With r²SCAN+rVV10, we obtain for rhombohedral Hf3NbSe8 (R-3m) a states at the Fermi level of 0.19 per eV per atom.
Calculations on tetragonal La2ScZnO (P4/mmm) with r²SCAN yield a states at the Fermi level of 0.82 per eV per atom.
Calculations on orthorhombic K3Hg2 (Immm) with r²SCAN yield a states at the Fermi level of 0.62 per eV per atom.
With r²SCAN, we obtain for monoclinic Mg3PdGa3 (C2/m) a states at the Fermi level of 0.25 per eV per atom.
Calculations on orthorhombic Y2ScAl2 (Immm) with r²SCAN yield a states at the Fermi level of 0.55 per eV per atom.
Calculations on tetragonal EuMoO4 (I4_1/a) with r²SCAN yield a states at the Fermi level of 0.23 per eV per atom.
With r²SCAN, we obtain for tetragonal VNi3Pt12 (P4/mmm) a states at the Fermi level of 1.16 per eV per atom.
Calculations on Rb3Tl3As2 (Cmcm) with r²SCAN+rVV10 yield a states at the Fermi level of 0.25 per eV per atom.
Calculations on MgFeRh4Zn2 (P4/mmm) with r²SCAN yield a states at the Fermi level of 0.42 per eV per atom.
Calculations on tetragonal La3AgGa2 (P4/mmm) with r²SCAN yield a states at the Fermi level of 0.77 per eV per atom.
Calculations on tetragonal BaMg2ZnIn (I4mm) with r²SCAN yield a states at the Fermi level of 0.61 per eV per atom.
Calculations on CaIrAl5 (P4/mmm) with r²SCAN yield a states at the Fermi level of 0.28 per eV per atom.